{"compound": "monoclinic Sr2SnSbAs", "space_group": "P21/m", "method": "r²SCAN+rVV10", "energy offset between the first and second valence bands [eV]": 0.35}
{"compound": "triclinic C11H16N3O8P", "space_group": "P-1", "method": "r²SCAN+rVV10", "energy offset between the first and second valence bands [eV]": 0.00}